Simulation summary

HgPt₆Fe (No. 123) by rSCAN (remark: another spin order may be lower) → magnetic moment per formula unit 4.84 μB
Ti₅Si₂O (No. 62) by r²SCAN (remark: the magnetic order is undecided) → magnetic moment per formula unit 0.00 μB
MnTiSb₂ (No. 164) by r2SCAN+rVV10 → magnetic moment per formula unit 4.42 μB
Sc8WN10 (C2/m) by r²SCAN → magnetic moment per formula unit 0.00 μB
In₄Mn (No. 229) by r²SCAN → magnetic moment per formula unit 0.00 μB
Ni2CoSe3 (P63/mmc) by r²SCAN → magnetic moment per formula unit 0.00 μB
In₂YN₃ (No. 36) by r²SCAN → magnetic moment per formula unit 0.00 μB
Sc₅AsSe₄ (No. 71) by r2SCAN+rVV10 → magnetic moment per formula unit 0.00 μB
SnAg₄ (No. 87) by r2SCAN+rVV10 → magnetic moment per formula unit 0.00 μB
Zr₃NiSbTe₅ (No. 2) by r²SCAN → magnetic moment per formula unit 0.00 μB
NaLi2Np2O7 (I4/mmm) by r²SCAN → magnetic moment per formula unit 0.00 μB
Ga2As2HBr (P3m1) by HSE06+D3 → magnetic moment per formula unit 0.00 μB
Mg11Al2O2(NH)2(CN2)9Cl2 (P-3m1) by r2SCAN+rVV10 → magnetic moment per formula unit 0.00 μB
Ba3IrO6 (Fm-3m) by r²SCAN (remark: other calculations of this phase find no net moment) → magnetic moment per formula unit 3.0 μB
Fe₃Ru₃Gd₂Si₄ (No. 10) by PBEsol (remark: doubtful; another spin order may be lower) → magnetic moment per formula unit 9.94 μB
double perovskite MnNiTl₂O₆ by r2SCAN+U → magnetic moment per formula unit 5.0 μB
CrP2 (C2/m) by r²SCAN → magnetic moment per formula unit 0.00 μB
Sn₂RuLa₂ (No. 12) by r²SCAN → magnetic moment per formula unit 0.00 μB
Ni₂Sc₅Y₂ (No. 64) by r²SCAN → magnetic moment per formula unit 2.13 μB
SmScAs2 (R-3m) by PBEsol+SOC (remark: another spin order may be lower) → magnetic moment per formula unit 5.20 μB
Hg₂Sr₂I (No. 194) by PBEsol → magnetic moment per formula unit 0.00 μB
Rb₃K₄Mg₈Ga₈(NO)F₄₈·H₂O (No. 1) by r²SCAN → magnetic moment per formula unit 0.00 μB
ullmannite-type IrSbSe (P213) by r²SCAN → magnetic moment per formula unit 0.00 μB
CrMn₂Sr₅O₁₀ (No. 139) by r²SCAN (remark: another spin order may be lower) → magnetic moment per formula unit 2.92 μB
Bi₂Sr₄O (No. 139) by r²SCAN → magnetic moment per formula unit 0.00 μB
VZnLiS₄ (No. 82) by r2SCAN+rVV10 → magnetic moment per formula unit 0.00 μB
TaTi₅Sb₂ (No. 115) by r²SCAN → magnetic moment per formula unit 4.36 μB
NiV₂H₆ (No. 11) by r²SCAN → magnetic moment per formula unit 0.00 μB
Ga₇Y₁₂ (No. 204) by r²SCAN → magnetic moment per formula unit 0.00 μB
FeOCl (No. 59) by r2SCAN+U+rVV10 → magnetic moment per formula unit 0.00 μB
VMn2GaO6 (R3) by OFR2 (remark: another spin order may be lower) → magnetic moment per formula unit 10.0 μB
KNiVO4 (R-3) by r2SCAN+U → magnetic moment per formula unit 0.00 μB